First-principles data

When MgScHf2N (P4/mmm) is calculated with r²SCAN+SOC, the unit-cell volume (5 atoms) is 88.69 Å³.
We ran MS-PBEl on InGaSb2 (R3m) and found that its unit-cell volume (hexagonal axes, 24 atoms) is 778.7 Å³.
When Al3AsGa3N5 (P3m1) is calculated with r2SCAN meta-GGA, the unit cell volume (Z = 1) is 156.7 Å³ and the volume per atom is 13.06 Å³.
We ran PET-OMat-S (machine-learned potential) on CoIrNi2Si4 (P21/m) and found that its cell volume (Z = 2) is 204.3 Å³.
We ran DFT (PBEsol) on Hf6Al3C2N (C2/m) and found that its unit cell volume (24 atoms) is 382.9 Å³.
When beta-silicon nitride is calculated with DFT (PBEsol), the unit cell volume is 146.7 Å³ and the number of formula units Z is 2.
We ran r2SCAN meta-GGA on Hf2NiRu (Fm-3m) and found that its unit cell volume (16 atoms) is 263.7 Å³ and its volume per atom is 16.48 Å³.
When α-diplatinum silicide is calculated with DFT-LDA, the unit-cell volume (6 atoms) is 90.11 Å³ and the volume per atom is 15.02 Å³.
We ran r²SCAN+rVV10 on Sm(HCO2)3 (samarium formate) (R3m) and found that its conventional cell volume (hexagonal axes) is 379.9 Å³, its number of atoms in the cell is 39 and its volume per atom is 9.740 Å³.
We ran r2SCAN meta-GGA on Ca2InPt4Sn3 (P-4m2) and found that its conventional cell volume (10 atoms) is 222.4 Å³.
When Al4Ga4GeO20Si3 (P1) is calculated with DFT (PBE), the unit cell volume is 377.9 Å³ and the number of formula units Z is 1.
We ran GFN1-xTB (tight binding) on Ti3SiO8 (C2/m) and found that its cell volume V (Z = 2) is 214.0 Å³.
When rock-salt zinc oxide (Fm-3m) is calculated with B3LYP, the volume of the conventional unit cell (8 atoms) is 80.72 Å³.
When Al2BiLaO6 (I-42m) is calculated with DFT (PBEsol), the unit cell volume is 216.1 Å³, the number of formula units Z is 2 and the volume per atom is 10.80 Å³.
We ran r²SCAN+U+rVV10 on Al2Bi2CaMn4O16Pb (Pm) and found that its volume of the conventional unit cell (26 atoms) is 312.8 Å³.
We ran LAK on In2LaO6Y (P3m1) and found that its unit cell volume (Z = 1) is 140.3 Å³.